DFT results

crystal & symmetry & case & method & remark & result \\
\hline
C2H6TeSBr4 & P-1 & - & r²SCAN+rVV10 shifted to the HSE06 gap & - & calculated absorption onset energy minus bandgap 0.09 eV; direct absorption edge (α = 10 μm⁻¹) 2.86 eV; coefficient of direct absorption for 589 nm light 0.00 per μm; photovoltaic efficiency limit of a 0.5 μm film from direct optical transitions 8.8 % \\
AgBaP & P6_3/mmc & - & r²SCAN+rVV10 & - & r.m.s. amplitude of thermal vibration of Ba along the c-axis at T = 298 K 0.096 Å; root-mean-square displacement of barium perpendicular to the c axis at 298 K 0.097 Å; r.m.s. amplitude of thermal vibration of Ag along the c-axis at T = 298 K 0.108 Å; root-mean-square displacement of silver perpendicular to the c axis at 298 K 0.101 Å; r.m.s. amplitude of thermal vibration of P along the c-axis at T = 298 K 0.123 Å; root-mean-square displacement of phosphorus perpendicular to the c axis at 298 K 0.083 Å \\
LiBO2 & C2/m & gap: HSE06, wavelength: 589, thickness: 500 & an independent-particle absorption spectrum (r²SCAN, shifted to HSE06's gap) & - & calculated offset of the absorption edge above Eg 0.65 eV; refractive index at a wavelength of 589 nm 1.62; optical anisotropy Δn (589 nm) 0.251 \\
FeF4 & I4_1/a & - & r²SCAN+U & - & density ρ 3.49 g/cm³; E_compound − E_competing phases 29 meV per atom \\
KGeON & Pca2_1 & - & hybrid DFT (HSE06) & - & calculated lowest direct bandgap 4.47 eV; calculated SOC-corrected band gap 4.47 eV \\
Co2PdPt & Cmmm & - & DFT (r2SCAN) & - & on-site magnetic moment m_Co 2.19 Bohr magnetons; on-site magnetic moment m_Pd 0.37 Bohr magnetons; on-site magnetic moment m_Pt 0.39 Bohr magnetons \\
InAuNi & Imma & [010] axis strained uniaxially by +1% & BLYP & - & density of states within about 0.2 eV of the Fermi energy 0.373 states/eV per atom; elastic strain energy 0.321 meV per atom; uniaxial stress σ (positive in tension) 0.551 GPa \\
cubic dysprosium oxide & - & B-for-Dy substitution, 8a site at (0, 0, 0) & hybrid DFT (HSE06) & - & zero-phonon transition energy for electron capture by the q = +1 defect 4.52 eV; reorganisation energy λ for electron capture by a centre of charge +1 1.30 eV; average phonon energy for electron capture in charge state +1 43 meV; lower bound on the HR factor for electron capture at charge +1 30.1; classical electron capture barrier for charge state +1 2.00 eV; peak emission energy Eem for electron capture at charge +1 (if radiative) 3.23 eV \\
Ni4ZnO5 & C2/m & - & r²SCAN+U & - & MFP above which phonons contribute half of κL at 300 K from the Boltzmann transport equation with r²SCAN+U 117.4 nm; relative weight of four-phonon processes in the scattering of heat-conducting phonons at 300 K (r2SCAN+U Boltzmann transport) 8.2 % \\
Mn2Ba2CsF11 & I4/mmm & - & r²SCAN+U & - & Cs-site Vzz -8.06 ×10²¹ V/m²; EFG asymmetry parameter η at the Cs site 0.00; magnitude of the Cs quadrupole coupling constant 0.669 MHz; maximum cesium nuclear quadrupole resonance (NQR) frequency 0.143 MHz; Ba-site Vzz -1.90 ×10²¹ V/m²; EFG asymmetry parameter η at the Ba site 0.00 \\
SnTiS2Se2 & P-3m1 & Nb(Ti) defect, substitution level 1/4 & MS1 & doubtful: it includes the strain energy of another functional's geometry & substitution energy 1.32 eV \\
SnCa4Se5 & C2/m & - & r²SCAN+rVV10 & - & electron DOS effective mass 0.77 mₑ; CB effective density of states at 300 K 1.7e+19 cm⁻³; energy separation to the next conduction band 0.42 eV; valence-band hole effective mass 1.9 mₑ; mh* (DOS) 2.8 mₑ; effective density of states for holes at T = 300 K 1.2e+20 cm⁻³ \\
V3Ti3Sb2 & Pmm2 & - & DFT (r2SCAN) & - & net magnetization 0.00 Bohr magnetons per atom \\
PtIrMo2 & Pmm2 & - & DFT (r2SCAN) & - & lightness in the CIE L*a*b* color space 81; a* (CIELAB colour) 0.00; b* -3; C*ab 3 \\
YLaTe2 & R-3m & - & r²SCAN+rVV10 & - & unscreened Drude plasma frequency ħω_p 5.11 eV; lowest unscreened intraband plasma energy over electric-field directions 5.00 eV; lowest plasmon energy ħω_pl 15.13 eV; plasmonic figure of merit −ε′/ε″ at 633 nm 0.38; αs (opaque sample) 47 %; VLT (10 nm film) 75 % \\
In2ZnSe4 & I-4 & - & r²SCAN with spin–orbit coupling & - & intrinsic Seebeck coefficient along the a axis at 900 K -536 μV K⁻¹; Seebeck coefficient along c at zero doping and T = 900 K -503 μV K⁻¹ \\
Ti32Zr26W24B18 metallic glass & - & - & DFT (r2SCAN) & a learned potential made the glass & density ρ 8.55 g/cm³ \\
cubic Laves phase Ni2La & - & - & DFT (r2SCAN) & - & ωp 3.7 eV; r.m.s. band velocity at the Fermi level 0.43 ×10⁶ m/s; density of states at the Fermi level for both spins 0.46 per eV per atom; dimensionless electron–phonon coupling (EPC) strength λ 0.36; electron–phonon transport coupling constant λtr 0.39; phonon energy at which the cumulative transport electron-phonon coupling reaches half its total 8.6 meV \\
InLa6Sb2Te3 & C2/m & - & r²SCAN+rVV10 & - & Te 5s PDOS per atom integrated over occupied states 1.6; occupied Te 5s band center relative to the Fermi level -11.92 eV; Te 5p PDOS per atom integrated over occupied states 4.4; occupied Te 5p band center relative to the Fermi level -3.68 eV \\
Mo8SnMg23N32 & Cm & - & r²SCANh & - & calculated SOC-corrected band gap 2.02 eV; density ρ 3.82 g/cm³; E_compound − E_competing phases 37 meV per atom \\
Ni3Sn4(100)/Nb2B3(010) & - & - & r²SCAN+rVV10 & - & separation work 3.92 J m-2; minimum distance across the interface d_min 2.13 Å; Φ(Ni3Sn4) − Φ(Nb2B3) 0.151 eV \\
Ni9PdSb2 & P4/mmm & - & DFT (r2SCAN) & - & on-site magnetic moment m_Pd 0.18 Bohr magnetons \\
Sn2RuNiNb2 & I-42d & - & DFT (r2SCAN) & - & Nb-projected mean phonon frequency 182 cm⁻¹; Ni-projected mean phonon frequency 212 cm⁻¹; Ru-projected mean phonon frequency 198 cm⁻¹; Sn-projected mean phonon frequency 154 cm⁻¹ \\
GaRhSc & Pnma & cell parameters taken from ScRhSi & hybrid DFT (HSE06) & - & calculated band gap 0.00 eV \\